Computed values

r²SCAN predicts that trigonal InZrTaO₆ (P3̄1c) has a shear modulus of 81.6 GPa, a Young's modulus of 212 GPa, a Poisson ratio of 0.30, a density of 7.17 g/cm³, a hydrostatic bulk modulus of 166 GPa and a universal anisotropy index of 0.30.
r²SCAN+rVV10 predicts that C12H20N6O2 (P-1) has a shear modulus of 5.9 GPa, a Young's modulus of 15.3 GPa, a Poisson ratio of 0.30, a density of 1.44 g/cm³, a hydrostatic bulk modulus of 12.4 GPa and a universal anisotropy index of 3.6.
r²SCAN+rVV10 gives TiTaSe (P4/nmm) a shear modulus of 48.6 GPa, a Young's modulus of 119 GPa, a Poisson ratio of 0.23, a density of 9.21 g/cm³, a hydrostatic bulk modulus of 57.7 GPa and a universal anisotropy index of 2.5.
r²SCAN+rVV10 predicts that trigonal Mo₂TeSe₃ (P3m1) has a shear modulus of 34 GPa and a Young's modulus of 82 GPa.
r²SCAN predicts that Ti3InO (Cmcm) has a shear modulus of 65 GPa and a Young's modulus of 169 GPa.
r²SCAN+rVV10 predicts that orthorhombic Sc₄SbTe₃ (Cmmm) has a shear modulus of 37.0 GPa, a Young's modulus of 94.1 GPa, a Poisson ratio of 0.27, a density of 5.63 g/cm³, a hydrostatic bulk modulus of 68.9 GPa and a universal anisotropy index of 1.8.
r²SCAN predicts that MnNiIr2 (I-4m2) has a shear modulus of 123 GPa, a Young's modulus of 317 GPa, a Poisson ratio of 0.29, a density of 15.8 g/cm³, a hydrostatic bulk modulus of 253 GPa and a universal anisotropy index of 0.86.
r²SCAN predicts that monoclinic Na₄SnO₃ (Cc) has a shear modulus of 24 GPa and a Young's modulus of 60 GPa.
r²SCAN predicts that Hf6Sn2C (Fm-3m) has a shear modulus of 56.7 GPa, a Young's modulus of 149 GPa, a Poisson ratio of 0.32, a density of 12.4 g/cm³, a hydrostatic bulk modulus of 136 GPa and a universal anisotropy index of 1.4.
r²SCAN predicts that tetragonal Zr₂CuSi₂PSe (P4/nmm) has a shear modulus of 69 GPa and a Young's modulus of 164 GPa.
r²SCAN predicts that monoclinic La₂Co₂Si₂C (C2/m) has a shear modulus of 54.3 GPa, a Young's modulus of 137 GPa, a Poisson ratio of 0.26, a density of 6.21 g/cm³, a hydrostatic bulk modulus of 92.1 GPa and a universal anisotropy index of 1.2.
r²SCAN predicts that orthorhombic Ca₃Cu₂O₅ (Immm) has a shear modulus of 71.7 GPa, a Young's modulus of 182 GPa, a Poisson ratio of 0.27, a density of 4.49 g/cm³, a hydrostatic bulk modulus of 123 GPa and a universal anisotropy index of 1.3.
r²SCAN gives CaBeSi (P4/nmm) a shear modulus of 50 GPa and a Young's modulus of 119 GPa.
r²SCAN+rVV10 predicts that orthorhombic Ca₂SnO₄ (Pbam) has a shear modulus of 73 GPa and a Young's modulus of 185 GPa.
r²SCAN predicts that Cu5ZnGa2 (P4/mmm) has a shear modulus of 37.9 GPa, a Young's modulus of 104 GPa, a Poisson ratio of 0.38, a density of 8.71 g/cm³, a hydrostatic bulk modulus of 140 GPa and a universal anisotropy index of 16.
r²SCAN+rVV10 gives rhombohedral MoS₂ (R3̄m) a shear modulus of 36 GPa and a Young's modulus of 89 GPa. When MoS2 (phase not stated) is measured, the Young's modulus is 270 GPa (ultrathin 2D layer).
r²SCAN predicts that YSc4Ag5 (P4/mmm) has a shear modulus of 33.6 GPa, a Young's modulus of 89.1 GPa, a Poisson ratio of 0.33, a density of 6.49 g/cm³, a hydrostatic bulk modulus of 85.1 GPa and a universal anisotropy index of 0.46.
r²SCAN gives orthorhombic ScHfSi₂ (Amm2) a shear modulus of 87 GPa and a Young's modulus of 213 GPa.
r²SCAN predicts that orthorhombic Nb₃Ni₂Si₃ (Cmcm) has a shear modulus of 111 GPa and a Young's modulus of 285 GPa.
r²SCAN gives LaPdPt4 (P-6m2) a shear modulus of 73.4 GPa, a Young's modulus of 194 GPa, a Poisson ratio of 0.33, a density of 15.3 g/cm³, a hydrostatic bulk modulus of 185 GPa and a universal anisotropy index of 0.09.
r²SCAN predicts that Ca5Si2As (I4/mcm) has a shear modulus of 34.3 GPa, a Young's modulus of 82.1 GPa, a Poisson ratio of 0.20, a density of 2.62 g/cm³, a hydrostatic bulk modulus of 44.3 GPa and a universal anisotropy index of 0.22.
r²SCAN gives orthorhombic LiRhSnO₄ (Imma) a shear modulus of 61.4 GPa, a Young's modulus of 157 GPa, a Poisson ratio of 0.28, a density of 5.93 g/cm³, a hydrostatic bulk modulus of 117 GPa and a universal anisotropy index of 0.18.
r²SCAN predicts that orthorhombic Na₃PtH₄ (Cmcm) has a shear modulus of 14.7 GPa, a Young's modulus of 37.0 GPa, a Poisson ratio of 0.26, a density of 3.93 g/cm³, a hydrostatic bulk modulus of 25.9 GPa and a universal anisotropy index of 0.65.
r²SCAN gives monoclinic Y₂GaSn (P2₁/m) a shear modulus of 49 GPa and a Young's modulus of 120 GPa.
r²SCAN predicts that tetragonal Mg₇Zn (I4/mmm) has a shear modulus of 15.6 GPa, a Young's modulus of 41.6 GPa, a Poisson ratio of 0.33, a density of 2.30 g/cm³, a hydrostatic bulk modulus of 41.6 GPa and a universal anisotropy index of 6.2.
r²SCAN gives monoclinic Tb₂Rh₃Si₅ (C2/c) a shear modulus of 74.3 GPa, a Young's modulus of 193 GPa, a Poisson ratio of 0.30, a density of 7.82 g/cm³, a hydrostatic bulk modulus of 158 GPa and a universal anisotropy index of 0.28.
r²SCAN gives monoclinic La₂Ag₂Zn₃ (C2/m) a shear modulus of 19.7 GPa, a Young's modulus of 53.4 GPa, a Poisson ratio of 0.36, a density of 7.48 g/cm³, a hydrostatic bulk modulus of 57.6 GPa and a universal anisotropy index of 2.2.
r²SCAN predicts that Sc3ZrBi2 (P-4m2) has a shear modulus of 36.1 GPa, a Young's modulus of 93.2 GPa, a Poisson ratio of 0.29, a density of 7.28 g/cm³, a hydrostatic bulk modulus of 74.4 GPa and a universal anisotropy index of 0.60.
r²SCAN predicts that tetragonal Zr₄NiIr (I422) has a shear modulus of 26.0 GPa, a Young's modulus of 73.2 GPa, a Poisson ratio of 0.41, a density of 8.86 g/cm³, a hydrostatic bulk modulus of 131 GPa and a universal anisotropy index of 1.0.
r²SCAN predicts that HfZrO₄ (I4₁md) has a shear modulus of 67.0 GPa, a Young's modulus of 180 GPa, a Poisson ratio of 0.35, a density of 8.25 g/cm³, a hydrostatic bulk modulus of 187 GPa and a universal anisotropy index of 5.7.
r²SCAN gives orthorhombic BaSr₃Sn₂ (Pmc2₁) a shear modulus of 15.9 GPa, a Young's modulus of 39.7 GPa, a Poisson ratio of 0.25, a density of 4.41 g/cm³, a hydrostatic bulk modulus of 26.0 GPa and a universal anisotropy index of 0.23.
r²SCAN predicts that β-CsBiS2 (P21/c) has a shear modulus of 9 GPa and a Young's modulus of 23 GPa.